We ran r²SCAN on KAsTeO6 (P312, No. 149) and found that its theoretical minimum direct band gap with spin-orbit coupling is 3.96 eV.
When Ga2Mg2Sr (I4/mmm, No. 139) is calculated with r²SCAN, the reflectance (λ = 450 nm) is 48 %, the reflectance (λ = 550 nm) is 62 %, the reflectance (λ = 633 nm) is 66 % and the reflectance (λ = 650 nm) is 65 %.
We ran GGA-PBEsol on ordered Mg0.5Zn0.5S0.5Se0.5 (Pmm2, No. 25) and found that its frequency of the lowest Γ-point optical mode (negative values denote imaginary frequencies) is 77.03 cm^-1, its Tr(κ_L)/3 at room temperature is 13.58 W/(m K) and its average lattice thermal conductivity of the isotopically pure crystal at room temperature is 14.30 W/(m K).
We ran r2SCAN + SOC on electrons in the conduction band of Sn2TeSe6 (C2/m, No. 12) (remark: The undoped crystal's own electrons and holes change the coefficient by 10 μV/K or more up to 10¹⁹ per cm³ at 600 K and up to 10²⁰ at 900 K, and the second set's often at heavier doping and lower temperature too. Those values hang on the gap, and on giving electrons and holes the same relaxation time. r2SCAN usually makes a gap too narrow. HSE06 gives these bands a gap of 0.58 eV) and found that its peak thermoelectric power factor per relaxation time at room temperature is 9.4 ×10¹⁰ W/(m K² s), its peak thermoelectric power factor per relaxation time at 600 K is 28 ×10¹⁰ W/(m K² s) and its peak thermoelectric power factor per relaxation time at 900 K is 44 ×10¹⁰ W/(m K² s).
When Ta4SiC2As (P-6m2) is calculated with r²SCAN, the E_f is -0.61 eV/atom.
We ran HSE on ordered Cs0.5Na2.5As (Immm, No. 71) and found that its E_f is -0.44 eV/atom.
We ran r²SCAN on NbNi6Zn5 (P2/m) and found that its spectral width of the indefinite-permittivity range is 0.00 eV and its avg. Im ε_inter for λ from 800 to 2500 nm is 45.
We ran r²SCAN on Sn2Rh3Mg (Cmmm, No. 65) and found that its shortest Rh–Sn bond length is 2.70 Å and its shortest Mg–Rh bond length is 2.76 Å.
When NiPt2PdGe2 (P3m1, No. 156) (at 1.5 GPa) is calculated with PET-OMat-S (machine-learned potential), the average volume per atom is 15.2 Å3/atom.
We ran r2SCAN+rVV10 on the C24H28B2CaN16O2 (011) surface (P-1, No. 2) (terminated by H (out of C2H2N) over CHN (out of C3H3N), half a layer of C2N2, C2H2 (out of C3H3N), H, H, C2H2, C2HN (out of C2H2N) and N) and found that its occupied surface-state energy relative to the VBM is 0.80 eV and its scalar surface stress ½ Tr f (positive if tensile) is 0.3 N/m.
We ran r²SCAN on TiPd3Al (Cmcm) and found that its plasma frequency ω_p is 4.13 eV, its root-mean-square Fermi velocity is 4.20 ×10⁵ m/s, its ρλ is 13.2 ×10⁻¹⁶ Ω m², its smallest principal plasma frequency is 1.97 eV, its highest plasma frequency ω_p in any direction is 4.94 eV and its resistivity scaling figure of merit ρλ for the best axis is 9.44 ×10⁻¹⁶ Ω m².
When CuBS2 (I-42d) is calculated with r²SCAN, the E_f is -0.45 eV/atom.
When V3OF11 (P-1, No. 2) is calculated with r2SCAN+U+rVV10, the electric field gradient V_zz at O is -3.90 ×10²¹ V/m², the EFG asymmetry parameter η at the O site is 0.47, the absolute value of the nuclear quadrupole coupling constant of oxygen is 2.42 MHz and the highest O NQR frequency is 0.698 MHz.
We ran r²SCAN on Ga8NiLa2 (P4/mmm, No. 123) and found that its electric field gradient V_zz at La is 1.75 ×10²¹ V/m², its EFG asymmetry parameter η at the La site is 0.00, its absolute value of the nuclear quadrupole coupling constant of lanthanum is 8.71 MHz, its highest La NQR frequency is 1.87 MHz, its electric field gradient V_zz at Ni is -2.97 ×10²¹ V/m² and its EFG asymmetry parameter η at the Ni site is 0.00.
We ran r2SCAN+U on AgFeSe2O6 (Pna21, No. 33) and found that its theoretical minimum direct band gap is 2.07 eV.
We ran r2SCAN+rVV10 on Cmc21 Ge2ON2(110) on P-3m1 La2O3(01-11) and found that its separation work is 1.87 J/m2, its shortest nearest-neighbour distance across the interface is 1.79 Å and its interface dipole barrier is 2.06 eV.
When SnIn2ZnAs4 (I-42m, No. 121) is calculated with r2SCAN+rVV10, the modulus of rigidity is 31.6 GPa, the tensile modulus is 81.0 GPa, the Poisson's ratio ν is 0.28, the D_calc is 5.58 g cm⁻³, the inverse volume compressibility is 62.1 GPa and the universal anisotropy is 0.66.
When WRu2Zn (Fm-3m) is calculated with r²SCAN, the D(E) averaged from about 0.2 eV below to about 0.2 eV above E_F is 0.119 states/eV per atom, the G_H is 128.6 GPa, the E_VRH is 334.6 GPa, the C11 is 425.1 GPa, the C12 is 208.6 GPa and the C44 is 144.2 GPa.
We ran r²SCAN on the 193Ir Mössbauer parameters of AlIrRhY2 (Imm2, No. 44) and found that its Ir Mössbauer isomer shift with respect to iridium metal is 1.55 mm/s.
When K3VO4 (I-42m) is calculated with r²SCAN, the ε(0) is 5.9.
When a zinc vacancy defect neighboring a nitrogen substitutional on selenium (Vac_Zn–N_Se) in zinc-blende ZnSe is calculated with HSE (remark: N_Se–v_Zn can rearrange into a lower defect), the metastable charge-state transition level (2−/−) referenced to the VBM is 0.59 eV and the metastable charge-state transition level (2−/−) under the CBM is 1.82 eV.
When Cu4Mg4ScCa (P-1, No. 2) is calculated with GGA-PBEsol, the incompressibility is 56 GPa.
We ran r²SCAN on Pt4EuB (P6/mmm, No. 191) and found that its absorption cross section per unit volume of a small sphere in water from 400 to 700 nm is 15 μm²/μm³ and its absorption cross section per unit volume of a small sphere in water from 700 to 1350 nm is 4.6 μm²/μm³.
When Rb4OI2 (I4/mmm, No. 139) is calculated with r²SCAN, the r²SCAN bandgap excluding SOC is 1.30 eV.
We ran r²SCAN on Sn3Ga2Sr (P6522, No. 179) and found that its E_f is -0.34 eV/atom.
When thorium oxide telluride (P4/nmm, No. 129) is calculated with r²SCAN, the net magnetization is 0.00 Bohr magnetons per atom.
When Ag2MnAlTe4 (I-4) (at 300 K) is calculated with r2SCAN+rVV10 (remark: metallic, and in good metals electrons carry most of the heat; the lattice part leaves out scattering by electrons, so may be too high), the κ_L along a in a single 100 nm grain is 1.0 W/(m K), the b-axis lattice thermal conductivity of a single 100 nm grain is 1.0 W/(m K) and the grain-interior phonon thermal conductivity parallel to c at 100 nm grain size is 1.0 W/(m K).
We ran r²SCAN on Cu5HfSc4 (P4/mmm, No. 123) and found that its reflectance (λ = 450 nm) is 30 %, its reflectance (λ = 550 nm) is 40 %, its reflectance (λ = 633 nm) is 47 % and its reflectance (λ = 650 nm) is 48 %.
When Sr2Zn5Sn3 (Ibam) is calculated with r²SCAN, the unscreened free-carrier plasma energy ħω_p is 3.69 eV, the minimum principal-axis bare plasma energy ħω_p,min is 2.77 eV, the lowest-energy plasmon is 11.88 eV, the α_s (opaque sample) is 42 %, the daylight transmission at 10 nm thickness is 17 % and the spectral width of the indefinite-permittivity range is 0.00 eV.
When InAsSe3S (P1, No. 1) is calculated with r2SCAN+rVV10, the Pugh ratio (K/G) is 1.93, the longitudinal sound velocity is 2.90 km/s, the transverse sound velocity is 1.60 km/s, the average acoustic velocity is 1.79 km/s, the θ_D is 176 K and the minimum lattice thermal conductivity is 0.37 W/(m K).
We ran DD-r2SCANH+SOC on Bi2Sb4O8Se (P-1, No. 2) (lattice fixed to that of Bi2Sb4O8S) and found that its theoretical min. direct gap is 3.007 eV.
We ran PET-MAD-S 1.6 (machine-learned potential) on GaInCaTe2S2 (P1, No. 1) and found that its frequency of the lowest Γ-point optical mode (negative values denote imaginary frequencies) is 61.54 cm^-1.